DFT results

## C20H18 (#5)
PET-MAD-S 1.6+D3(BJ) (machine-learned potential) results
unit-cell volume: 666.8 Å³
number of formula units Z: 2

## Y3ScGa2Se6 (#8)
hybrid DFT (HSE06) results
cell volume (Z = 2): 582.7 Å³
volume per atom: 24.28 Å³

## C7H4Br2O (#4)
HSE06+D3 results
cell volume (28 atoms): 386.6 Å³

## TiAl3-type Pd3In (#139)
vdW-DF2 results
unit cell volume: 145.6 Å³
number of atoms in the cell: 8

## RbNiO2 (#122)
DFT (r2SCAN) results
unit cell volume (Z = 4): 255.0 Å³

## KNa13Ra7Ba14Hg7As14S14 (#143)
DFT (r2SCAN) results
unit cell volume (70 atoms): 2274 Å³

## MgHfN2 (#166)
DFT-PBEsol results
volume of the conventional unit cell (hexagonal axes, 12 atoms): 133.3 Å³

## Ga2SeS (P-6m2)
PBE+D3(BJ) results
volume of the unit cell: 183.8 Å³
number of formula units Z: 2
volume per atom: 22.97 Å³

## Pd3AgCu2 (#123)
HISS+SOC results
unit cell volume: 86.73 Å³
number of formula units Z: 1

## GeSiCSn (#156)
DFT-PBE results
unit cell volume: 75.82 Å³
number of formula units Z: 1

## CuS2 (#5)
r2SCAN+rVV10 results
unit cell volume (Z = 4): 214.6 Å³

## YSc2AlN4 (#8)
DFT-PBEsol results
unit-cell volume: 182.2 Å³
number of formula units Z: 2
volume per atom: 11.39 Å³